First-principles data

PBEsol run on Sc-Pb compound Sc₅Pb₃ (space group No. 193) finished: total magnetic moment = 0.00 μB/formula unit
r²SCAN run on RuReO₄ (ruthenium rhenium oxide) (space group No. 109) finished: total magnetic moment = 0.00 μB/formula unit
r2SCAN+U run on PbAc2NiO6 (space group C2/m) finished: total magnetic moment = 0.00 μB/formula unit
r²SCAN run on TaCo2Cu (space group P3m1) (remark: another spin order may be lower) finished: total magnetic moment = 3.39 μB/formula unit
PBE+U run on NaNiRhF6 (space group P42nm) (remark: another spin order may be lower) finished: total magnetic moment = 2.00 μB/formula unit
r2SCAN+rVV10 run on Ca4Bi2Se (space group I-42d) finished: total magnetic moment = 0.00 μB/formula unit
r²SCAN run on ScTi5Ga3 (space group P63/mcm) finished: total magnetic moment = 0.00 μB/formula unit
r2SCAN+rVV10 run on GaSI (space group I41/a) finished: total magnetic moment = 0.00 μB/formula unit
r2SCAN+rVV10 run on Li₂PtBr₅ (lithium platinum bromide) (space group No. 2) finished: total magnetic moment = 0.00 μB/formula unit
r²SCAN run on SrPt₃As (strontium platinum arsenide) (space group No. 99) finished: total magnetic moment = 0.00 μB/formula unit
r2SCAN+rVV10 run on γ′-Co₃Al finished: total magnetic moment = 4.54 μB/formula unit
r²SCAN run on KLaBe₄N₄ (potassium lanthanum beryllium nitride) (space group No. 140) finished: total magnetic moment = 0.00 μB/formula unit